Simulation summary

With r²SCAN-L, we obtain for Ag3 Hf4 Ru1 in #123 an atomic volume of 19 Å3/atom.
With PBEsol, we obtain for CsCl-type IrAl an atomic volume of 13 Å3/atom.
With PBEsol, we obtain for Au2ScF5 in Immm (at 6 GPa) an atomic volume of 13 Å3/atom.
Calculations on Ir1 Ni1 Sc2 in #123 with r2SCAN yield an atomic volume of 16 Å3/atom.
With r2SCAN, we obtain for F4 K1 Tl1 Zn1 in #107 an atomic volume of 16 Å3/atom.
With HSE06, we obtain for Ba1 P2 Pd2 Sr1 in #164 an atomic volume of 23 Å3/atom.
With r²SCAN+rVV10, we obtain for Tl2TbBiSe4 in P2/m an atomic volume of 29 Å3/atom.
Calculations on ordered Hg0.75Zn0.25Te in #38 with SOGGA11 yield an atomic volume of 37 Å3/atom.
With PBEsol, we obtain for Pb4Sn2SeTe5 in P3m1 an atomic volume of 32 Å3/atom.
With r2SCAN, we obtain for Mg1 O9 V3 in #15 an atomic volume of 16 Å3/atom.
Calculations on As1 Cd1 Pt5 in #123 with LDA yield an atomic volume of 16 Å3/atom.
With PBEsol, we obtain for Zr2Ta3NbN2 in P4mm (+1.6% biaxial strain in the (001) plane) an atomic volume of 15 Å3/atom.